CdMn3Ti2O8 in Imm2 was studied in r²SCAN+U, where its ΔE vs. competing phases equals 37 meV/atom.
Within DFT (r2SCAN), LiTa3Os4 in I4/mmm is found to have a ΔE vs. competing phases of -43 meV/atom and a DOS at the Fermi level of 0.13 per eV per atom.
Within r²SCAN+rVV10, NaMgAlIrO6 in C2 is found to have a ΔE vs. competing phases of 115 meV/atom.
Within DFT (r2SCAN), BaNi2Fe2N4 in P21/m is found to have a ΔE vs. competing phases of 81 meV/atom, a cohesive energy of the solid of 4.70 eV per atom and a DOS at the Fermi level of 0.25 per eV per atom.
YZr2Te3 in P-6m2 was studied in r²SCAN+rVV10, where its ΔE vs. competing phases equals 55 meV/atom and its DOS at the Fermi level equals 0.35 per eV per atom.
Ca3Gd9Al13Si7O44N4 in C2 was studied in DFT (r2SCAN), where its ΔE vs. competing phases equals 35 meV/atom.
ZnInN2 in I-42d was studied in r²SCAN+rVV10, where its ΔE vs. competing phases equals 317 meV/atom and its DOS at the Fermi level equals 0.61 per eV per atom.
Ag2InGe in P21/m was studied in DFT (r2SCAN), where its ΔE vs. competing phases equals 31 meV/atom, its cohesive energy of the solid equals 3.02 eV per atom and its DOS at the Fermi level equals 0.23 per eV per atom.